Calculated properties

Mg7ZrAu8 in Pm-3m; r2SCAN; total magnetic moment per formula unit: 0.00 μB
V2ZnN in P63/mmc; r2SCAN; net magnetic moment: 0.00 μB per formula unit
In4Ti3Br12 in Cm; r²SCAN+U+rVV10; magnetic moment: 0.00 μB/formula unit
Ag5Fe3Al2S10 in C2; r2SCAN; total magnetic moment per formula unit: 0.00 μB
IBr3Cl2 in C2/c; rev-vdW-DF2; net magnetic moment: 0.00 μB per formula unit
LaY4Sc2 in P1; r2SCAN; magnetic moment: 0.00 μB per formula unit
ZnGe2P2 in P-4; r²SCAN+rVV10; total spin moment: 0.00 μB/formula unit
LaH3 in Fm-3m; r²SCAN+rVV10; net magnetic moment per f.u.: 0.00 μ_B